Simulation summary

r2SCAN meta-GGA predicts that Ga₂Ti₅P₂ (Cmce) has a Vzz(Ga) of 9.07 ×10²¹ V/m², a η of the EFG at Ga of 0.32, a Ga NQCC (absolute value) of 37.5 MHz, a frequency of the uppermost Ga NQR line of 19.1 MHz, a Vzz(P) of 3.16 ×10²¹ V/m² and a η of the EFG at P of 0.28.
evGW0@r²SCAN predicts that ScGe₂SbTe₅ (P3m1) (at 2 GPa) (remark: doubtful) has a theoretical direct band gap of 0.437 eV.